Calculations on IrCoSrO6 (space group P312, #149) with HSE06 yield a theoretical direct band gap of 0.96 eV.
Calculations on Rb3PrSm2Te6 (space group C2/m) with HSE06 (remark: 4f levels left out) yield a theoretical direct band gap of 2.48 eV.
With HSE06, we obtain for ordered SrI0.5Br1.5 (space group R-3m, #166) a theoretical direct band gap of 5.09 eV, a bandgap calculated with spin–orbit coupling (SOC) of 4.90 eV and a theoretical minimum vertical band gap in the presence of SOC of 4.90 eV.
With HLE17, we obtain for Li2In2GeS6 (space group Cc) (on the r2SCAN structure) a theoretical direct band gap of 2.74 eV. In experiments on it, the band gap is 3.45 eV.